Simulation summary

According to DFT (LDA), tetragonal ordered Mg0.25Zn0.75Te in P-4m2 has a unit cell volume (8 atoms) of 224.2 Å³.
According to DFT-PBEsol, hexagonal MnSe in P6_3/mmc (remark: not the ground state) has a conventional cell volume of 69.23 Å³ and a number of atoms in the cell of 4.
At the DFT-r2SCAN level, triclinic TaFeAl2 in P-1 shows a unit cell volume of 348.0 Å³ and a number of formula units Z of 6.
According to DFT-PBEsol, NdMgPO in R-3m has a volume of the conventional unit cell (hexagonal axes) of 438.4 Å³ and a number of atoms in the cell of 24.
According to PET-MAD-S 1.6 (machine-learned potential), tetragonal RhAuIn4 in P4/mmm has a volume of the unit cell (6 atoms) of 134.3 Å³.
At the DFT-PBEsol level, tetragonal ZrPdAg in I4mm shows a unit cell volume (6 atoms) of 105.0 Å³.
At the DFT-r2SCAN level, cubic FeCo7 in Fm-3m shows a conventional cell volume (Z = 4) of 350.7 Å³.
At the DFT (LDA) level, monoclinic I2Cl in C2 shows a unit-cell volume of 405.8 Å³ and a number of atoms in the cell of 12.